{"compound": "Cs3CuAu2Sb2", "space_group": "C2/m", "method": "r2SCAN+rVV10", "volume of the unit cell (16 atoms) [Å³]": 560.2}
{"compound": "Cu2As", "space_group": "P4/nmm", "method": "PBEsol", "volume of the unit cell [Å³]": 82.35, "number of atoms in the cell": 6, "volume per atom [Å³]": 13.72}
{"compound": "SnPbZrTiO6", "space_group": "Pmm2", "method": "LDA+U", "remark": "doubtful: it relaxed to a cell whose proportions differ from the given one's by over 8%", "unit cell volume [Å³]": 132.0, "number of formula units Z": 1}
{"compound": "Fe4NaS4", "space_group": "Cmmm", "method": "r2SCAN+rVV10", "unit cell volume [Å³]": 642.2, "number of formula units Z": 4}
{"compound": "InZn2Zr3", "space_group": "P4/mmm", "method": "HSE06", "volume of the unit cell [Å³]": 117.7, "number of atoms in the cell": 6}
{"compound": "WMoN2", "space_group": "P-3m1", "method": "optB88-vdW", "cell volume V (4 atoms) [Å³]": 41.01}
{"compound": "SnAg2Au", "space_group": "I-4m2", "method": "PET-OMat-S (machine-learned potential)", "unit cell volume [Å³]": 156.3, "number of formula units Z": 2}
{"compound": "MgCa3F8", "space_group": "Pm-3m", "method": "r2SCAN", "volume of the conventional unit cell [Å³]": 150.9, "number of formula units Z": 1}
{"compound": "Ti2Pd3", "space_group": "Cmcm", "method": "PET-OMat-S (machine-learned potential)", "volume of the conventional unit cell (Z = 4) [Å³]": 314.4}
{"compound": "BiNaGeTe3", "space_group": "P3m1", "method": "r2SCAN+rVV10", "cell volume V (6 atoms) [Å³]": 182.6, "volume per atom [Å³]": 30.44}
{"compound": "LaPt2GaSi", "space_group": "P4/nmm", "method": "r2SCAN", "conventional cell volume [Å³]": 189.3, "number of atoms in the cell": 10}
{"compound": "Co9Mg5P7", "space_group": "P-6", "method": "PET-OMat-S (machine-learned potential)", "volume of the unit cell [Å³]": 263.9, "number of atoms in the cell": 21}
{"compound": "Ba5SrNd2Fe4O15", "space_group": "Cc", "method": "r2SCAN+U+rVV10", "volume of the conventional unit cell [Å³]": 1659, "number of formula units Z": 4}
{"compound": "CoRu", "space_group": "R-3m", "method": "PET-OMat-S (machine-learned potential)", "unit cell volume (hexagonal axes) [Å³]": 151.0, "number of atoms in the cell": 12, "volume per atom [Å³]": 12.58}
{"compound": "Cd5SSe2Te2", "space_group": "Cm", "method": "Stillinger-Weber (force field)", "unit cell volume [Å³]": 588.8, "number of formula units Z": 2}
{"compound": "Y2OTe2", "space_group": "P-6m2", "method": "r2SCAN", "volume of the unit cell [Å³]": 139.0, "number of formula units Z": 1, "volume per atom [Å³]": 27.80}
{"compound": "zinc-blende BeTe", "method": "PET-OMat-S (machine-learned potential)", "cell volume V (8 atoms) [Å³]": 182.0}
{"compound": "CoFe2Cr", "space_group": "I-4m2", "method": "PET-OMat-S (machine-learned potential)", "unit cell volume [Å³]": 89.65, "number of formula units Z": 2}
{"compound": "SnCd4S5", "space_group": "Imm2", "method": "PBEsol", "volume of the unit cell (20 atoms) [Å³]": 522.7}
{"compound": "Mn3NiP2", "space_group": "Pmc21", "method": "r2SCAN", "unit-cell volume (12 atoms) [Å³]": 151.9}
{"compound": "Cu2Au3Co3Sc8", "space_group": "I4/mmm", "method": "PBEsol", "unit cell volume (32 atoms) [Å³]": 537.8, "volume per atom [Å³]": 16.80}
{"compound": "BiSr2SbO6", "space_group": "R-3", "method": "PBEsol", "unit cell volume (hexagonal axes, Z = 3) [Å³]": 442.9}
{"compound": "PdRb2F6", "space_group": "P-3m1", "method": "vdW-DF2", "unit cell volume (9 atoms) [Å³]": 154.5}
{"compound": "C3H5N3O8", "space_group": "Cmc21", "method": "MACE-MPA-0+D3(BJ) (machine-learned potential)", "unit-cell volume [Å³]": 829.8, "number of atoms in the cell": 76}